Computed values

With r2SCAN+U shifted to the HSE06 gap, we obtain for Rb$_{2}$PbCoF$_{6}$ in C2/m an onset of direct absorption at 1 per μm of 5.67 eV, a calculated onset above band gap of 0.63 eV, an onset of direct absorption at 10 per μm of 6.13 eV, a direct absorption at 589 nm of 0.00 per μm and an efficiency of an ideal solar cell 0.5 μm thick by direct absorption of 0.0 %.

With r2SCAN+rVV10 shifted to the HSE06 gap, we obtain for K3LaCe2S6 in C2/m an onset of direct absorption at 1 per μm of 3.03 eV, a calculated onset above band gap of 0.05 eV, an onset of direct absorption at 10 per μm of 5.41 eV, a direct absorption at 589 nm of 0.00 per μm and an efficiency of an ideal solar cell 0.5 μm thick by direct absorption of 3.7 %.

Calculations on Rb$_{2}$TcBr$_{2}$Cl$_{4}$ in I4/mmm with r2SCAN+rVV10 shifted to the HSE06 gap yield an onset of direct absorption at 1 per μm of 3.23 eV, a calculated onset above band gap of 0.14 eV, an onset of direct absorption at 10 per μm of 3.26 eV, a direct absorption at 589 nm of 0.00 per μm and an efficiency of an ideal solar cell 0.5 μm thick by direct absorption of 2.4 %.

Calculations on K3Ba2PuO6 in C2/m with r2SCAN shifted to the HSE06 gap yield an onset of direct absorption at 1 per μm of 3.78 eV, a calculated onset above band gap of 0.70 eV, an onset of direct absorption at 10 per μm of 5.15 eV, a direct absorption at 589 nm of 0.00 per μm and an efficiency of an ideal solar cell 0.5 μm thick by direct absorption of 0.4 %.

Calculations on double perovskite Gd$_{2}$ZnTiO$_{6}$ with r2SCAN shifted to the HSE06 gap yield an onset of direct absorption at 1 per μm of 4.84 eV, a calculated onset above band gap of 0.05 eV, an onset of direct absorption at 10 per μm of 5.03 eV, a direct absorption at 589 nm of 0.00 per μm and an efficiency of an ideal solar cell 0.5 μm thick by direct absorption of 0.0 %.

With r2SCAN shifted to the HSE06 gap, we obtain for Li$_{7}$SbO$_{6}$ in R3 an onset of direct absorption at 1 per μm of 5.75 eV, a calculated onset above band gap of 0.07 eV, an onset of direct absorption at 10 per μm of 6.30 eV, a direct absorption at 589 nm of 0.00 per μm and an efficiency of an ideal solar cell 0.5 μm thick by direct absorption of 0.0 %.

With r2SCAN+rVV10 shifted to the HSE06 gap, we obtain for Rb2CuBr3 in Pnma an onset of direct absorption at 1 per μm of 3.74 eV, a calculated onset above band gap of 0.08 eV, an onset of direct absorption at 10 per μm of 4.62 eV, a direct absorption at 589 nm of 0.00 per μm and an efficiency of an ideal solar cell 0.5 μm thick by direct absorption of 0.4 %.

With r2SCAN shifted to the HSE06 gap, we obtain for LaSc(BO$_{3}$)$_{2}$ in R$\bar{3}$ an onset of direct absorption at 1 per μm of 6.66 eV, a calculated onset above band gap of 0.00 eV, an onset of direct absorption at 10 per μm of 6.81 eV, a direct absorption at 589 nm of 0.00 per μm and an efficiency of an ideal solar cell 0.5 μm thick by direct absorption of 0.0 %.